Calculated properties

compound, symmetry, case, functional, result
orthorhombic Hf3Ta4TiSi4, Amm2, -2% biaxial strain parallel to (001), r²SCAN-L, density of states within about 0.4 eV of the Fermi level 0.527 states/eV per atom
SrTa2O6, C2/m, -, DFT (r2SCAN), highest polar longitudinal frequency 887 cm-1
PtGa8O8, Fm-3m, -, DFT (r2SCAN), "electrons per atom (filled shells, Pt 5d) 8.8; band centre from the valence band top (filled shells, Pt 5d) -2.85 eV; electrons per atom (filled shells, Ga 4s) 0.8; band centre from the valence band top (filled shells, Ga 4s) -5.32 eV; electrons per atom (filled shells, Ga 4p) 1.1; band centre from the valence band top (filled shells, Ga 4p) -3.69 eV"
trigonal U3Sb2Te, P-3m1, -, r²SCAN+rVV10, formation energy -0.8 eV/atom